Calculated properties

At the r2SCAN level, Al3Ag5 [C2/m, #12] shows a plasma energy ħω_p of 6.7 eV, a root mean square electron velocity on the Fermi surface of 1.09 ×10⁶ m/s, a N(E_F) for both spins of 0.24 per eV per atom, a total e–ph coupling constant of 0.28, a transport electron-phonon coupling constant of 0.29 and a phonon energy at which the cumulative transport electron-phonon coupling reaches half its total of 12 meV.